Calculated properties

Within HSE06+SOC, electron transport in Ga1 Ni2 Sb1 Zr2 (I-42d) is found to have a peak relaxation-time-normalized power factor at 300 K of 14 ×10¹⁰ W/(m K² s), a peak relaxation-time-normalized power factor at 600 K of 34 ×10¹⁰ W/(m K² s) and a peak relaxation-time-normalized power factor at 900 K of 58 ×10¹⁰ W/(m K² s).
Holes in the valence band of H4 K2 Zn1 (Pnma) was studied in HSE06+SOC, where its peak relaxation-time-normalized power factor at 300 K equals 9.1 ×10¹⁰ W/(m K² s), its peak relaxation-time-normalized power factor at 600 K equals 15 ×10¹⁰ W/(m K² s) and its peak relaxation-time-normalized power factor at 900 K equals 17 ×10¹⁰ W/(m K² s).